Simulation summary

GFN1-xTB (tight binding) predicts that In3Ga2BN6 in P3m1, No. 156 has a unit cell volume of 164.1 Å³ and a number of formula units Z of 1. DFT (r2SCAN) predicts that Zn4Sn3ON6 in I-4m2, No. 119 has a unit cell volume (Z = 2) of 369.6 Å³. DFT (r2SCAN) predicts that BaTaP2 in R-3m, No. 166 has a unit cell volume (hexagonal axes, 12 atoms) of 268.9 Å³. PET-OMat-S (machine-learned potential) gives YAg4Zn2 in I4/mmm a unit cell volume of 261.2 Å³ and a number of formula units Z of 2. hybrid DFT (HSE06) gives Co2P2SeS in P21, No. 4 a unit cell volume of 164.0 Å³ and a number of atoms in the cell of 12. DFT (r2SCAN) gives Li4Ag4Al in I4/mmm, No. 139 a unit cell volume (18 atoms) of 285.8 Å³ and a volume per atom of 15.88 Å³. DFT (r2SCAN) gives V3C in Pnma, No. 62 a unit cell volume of 174.8 Å³, a number of formula units Z of 4 and a volume per atom of 10.93 Å³. r2SCAN+rVV10 gives CsNbMo2S6 in P-62m, No. 189 a unit cell volume (Z = 1) of 241.9 Å³ and a volume per atom of 24.19 Å³. rVV10 predicts that VCoSi in Pnma, No. 62 has a unit cell volume (Z = 4) of 145.9 Å³. DFT (PBEsol) gives RbSc5Te4Se4 in Cm, No. 8 a unit cell volume of 777.2 Å³, a number of atoms in the cell of 28 and a volume per atom of 27.76 Å³. hybrid DFT (HSE06) predicts that YO2 in C2/m has a unit cell volume (12 atoms) of 153.7 Å³. DFT (PBE) gives ScAlN2 in C2/m, No. 12 a unit cell volume of 161.7 Å³ and a number of formula units Z of 4. DFT (PBEsol) gives sodium chromium disulfide in P-3m1, No. 164 a unit cell volume of 69.95 Å³ and a number of formula units Z of 1. PET-OMat-S (machine-learned potential) predicts that quartz (silica) in P3121, No. 152 has a unit cell volume (9 atoms) of 119.7 Å³. PET-OMat-S (machine-learned potential) gives MgAu2Ga in Fm-3m, No. 225 a unit cell volume of 283.4 Å³, a number of atoms in the cell of 16 and a volume per atom of 17.71 Å³. DFT (PBEsol) gives B3P2Sb in P3m1 a unit cell volume of 163.4 Å³ and a number of atoms in the cell of 12. DFT (PBEsol) gives Y4SiGeS2 in I-4m2, No. 119 a unit cell volume of 357.6 Å³ and a number of atoms in the cell of 16. DFT (r2SCAN) gives PdAuAl2 in Fm-3m, No. 225 a unit cell volume of 240.2 Å³ and a number of formula units Z of 4. MACE-MPA-0 (machine-learned potential) predicts that titanium dioxide in I41/amd, No. 141 has a unit cell volume (Z = 4) of 298.4 Å³. PET-MAD-S 1.6+D3(BJ) (machine-learned potential) predicts that NaLiClI in R3m, No. 160 has a unit cell volume (hexagonal axes) of 284.9 Å³, a number of formula units Z of 3 and a volume per atom of 23.74 Å³. PET-MAD-S 1.6+D3(BJ) (machine-learned potential) predicts that Sc3InN4 in Cmmm, No. 65 has a unit cell volume of 184.1 Å³, a number of formula units Z of 2 and a volume per atom of 11.51 Å³. DFT (r2SCAN) predicts that Zr3RuZn2 in P4/mmm, No. 123 has a unit cell volume (Z = 1) of 107.9 Å³. DFT (r2SCAN) predicts that Y3RhIr2Zn3 in P-62m, No. 189 has a unit cell volume (Z = 1) of 169.3 Å³ and a volume per atom of 18.81 Å³. non-SCC DFTB (tight binding) predicts that silicon carbide in P-6m2, No. 187 has a unit cell volume (Z = 1) of 23.25 Å³. DFT (PBEsol) predicts that Cu4OSe in P-43m has a unit cell volume (6 atoms) of 101.2 Å³ and a volume per atom of 16.87 Å³. rev-vdW-DF2 gives Ge2Y2Te5 in P-3m1, No. 164 a unit cell volume (9 atoms) of 278.1 Å³. DFT (r2SCAN) gives lithiowodginite (LiTa3O8) a unit cell volume of 550.0 Å³ and a number of formula units Z of 4. hybrid DFT (HSE06) gives Ni2VTaO6 in R3, No. 146 a unit cell volume (hexagonal axes, 30 atoms) of 311.9 Å³. DFT (r2SCAN) predicts that Mn12Os17 in I-43m has a unit cell volume (58 atoms) of 776.0 Å³. DFT (r2SCAN) predicts that KTa3O6(TeO3)2 in Pbcm, No. 57 has a unit cell volume of 1037 Å³, a number of atoms in the cell of 72 and a volume per atom of 14.40 Å³. PET-OMat-S (machine-learned potential) predicts that ordered Ga0.25In0.75N in Cm, No. 8 has a unit cell volume of 239.2 Å³ and a number of atoms in the cell of 16. DFT (PBEsol) gives RbBrCl2 in R-3m, No. 166 a unit cell volume (hexagonal axes) of 353.2 Å³, a number of atoms in the cell of 12 and a volume per atom of 29.43 Å³.